Simulation summary

- Ti6MnGe in Pm-3: r2SCAN meta-GGA unit cell volume 129.6 Å³, number of atoms in the cell 8
- Sr4In2N in I4_1/amd: r2SCAN meta-GGA conventional cell volume 841.1 Å³, number of formula units Z 4
- Nb2Fe5AlB2 in P4/mbm: r2SCAN meta-GGA unit cell volume 216.6 Å³, number of formula units Z 2, volume per atom 10.83 Å³
- ordered Cd0.25Zn0.75S0.25Se0.75 in R3m: Stillinger-Weber (force field) conventional cell volume (hexagonal axes, 24 atoms) 557.8 Å³
- PdAl4Si in R-3m: PET-OMat-S (machine-learned potential) unit cell volume (hexagonal axes) 320.6 Å³, number of formula units Z 3
- K4CdAs2 in R-3m: r2SCAN+rVV10 unit-cell volume (hexagonal axes) 789.4 Å³, number of atoms in the cell 21, volume per atom 37.59 Å³
- LaSc2Pt4Al in R-3m: r2SCAN meta-GGA cell volume V (hexagonal axes, 24 atoms) 463.7 Å³
- titanium disulphide in P4_2/mnm: GGA-PBEsol unit cell volume 113.5 Å³, number of atoms in the cell 6, volume per atom 18.92 Å³